Simulation summary

| Compound | Symmetry | Theory | Result |
|---|---|---|---|
| SnPbS2 | No. 123 | PBEsol | volume of the unit cell 98.92 Å³; number of atoms in the cell 4 |
| BaSrTi2O6 | No. 107 | r²SCAN | volume of the unit cell 497.6 Å³; number of atoms in the cell 40; volume per atom 12.44 Å³ |
| SnGaSiN3 | No. 9 | LDA | volume of the unit cell (24 atoms) 303.3 Å³ |
| Ta2Ni3 | No. 129 | PBEsol | volume of the unit cell (Z = 2) 132.9 Å³ |